Q: What does SG4 give for Pt2Ni2AgRu3 (Pmm2) (remark: doubtful: it includes the strain energy of another functional's geometry)?
A: The E − E(I4mm ordering) is -64.26 meV per atom.